Computed values

SrCa7Mn6Al2O20 (P1) / HSE06 / max. abs. magnetic moment per Mn atom (within atomic spheres) 3.28 μB
Si2ON2 (Cmc2_1), mobile electrons / HSE06 with spin–orbit coupling / thermopower S with 1e+18 carriers/cm³ at 600 K -484 μV K⁻¹ / thermopower S with 1e+19 carriers/cm³ at 600 K -289 μV K⁻¹ / thermopower S with 1e+20 carriers/cm³ at 600 K -117 μV K⁻¹
hexagonal BN(0001) deposited on BaAu2P4(011) / r2SCAN+rVV10 / work of interfacial separation 0.31 J/m2 / minimum distance across the interface d_min 3.23 Å / interfacial dipole energy -0.53 eV
Y3NiIn2Ga3 (P-62m) / r2SCAN / mean ε2 over 800–2500 nm (interband only, no Drude term) 35
V2MnFeIr2Al2 (P-4m2) / r2SCAN / resistivity × MFP, worst axis 48.3 ×10⁻¹⁶ Ω m²
LaMnNi4H7 (F-43m) / r2SCAN / μ_Mn 3.40 μB / μ_Ni -0.25 μB
CrPuO3 (Pnma) / r2SCAN+U and HSE06 / frequency of the highest polar LO mode 720 cm⁻¹
Na10YbSn12 (I-43m) / r2SCAN with spin–orbit coupling / VB spin splitting 0.00 meV / CB spin splitting 0.00 meV
Li2GeSe3 (Cc) / MACE-MPA-0 (machine-learned potential) / cell volume per atom 24.6 Å3/atom
SrAg6F8 (R-3) / r2SCAN / frequency of the highest polar LO mode 364 cm⁻¹
LaPN2 (C2/c) / r2SCAN / crystallographic density D_x 4.70 g/cm³ / energy relative to the most stable decomposition products 199 meV/atom / energy of cohesion 5.39 eV per atom
Ca2NbO4 (Pbam) / r2SCANh / calculated lowest direct bandgap 1.86 eV / crystallographic density D_x 4.39 g/cm³ / energy relative to the most stable decomposition products 62 meV/atom
zircon-type ScVO4 (I4_1/amd) / r2SCAN+rVV10 / crystallographic density D_x 3.81 g/cm³ / energy relative to the most stable decomposition products -81 meV/atom / energy of cohesion 6.61 eV per atom [measured: density = 3600 kg/m³]
Bi2In2Te5 (P-3m1) / r2SCAN+rVV10 / unscreened Drude plasma frequency ħω_p 3.19 eV / lowest principal unscreened plasma frequency 2.77 eV / energy of the lowest plasmon mode 15.44 eV / absorptance averaged over the solar spectrum in the opaque limit 39 % / VLT (10 nm film) 14 % / hyperbolic bandwidth 0.00 eV
PbF2(110) deposited on RbHoS2(10-14), fit 2 / r2SCAN+rVV10 / work of interfacial separation 0.774 J/m2 / minimum distance across the interface d_min 2.20 Å / interfacial dipole energy -0.302 eV
Ruddlesden-Popper Ca3Ti2O7, mobile electrons / r2SCAN with spin–orbit coupling / thermopower S with 1e+18 carriers/cm³ at 300 K -582 μV K⁻¹ / thermopower S with 1e+19 carriers/cm³ at 300 K -384 μV K⁻¹ / thermopower S with 1e+20 carriers/cm³ at 300 K -192 μV K⁻¹ / thermopower S with 1e+21 carriers/cm³ at 300 K -38 μV K⁻¹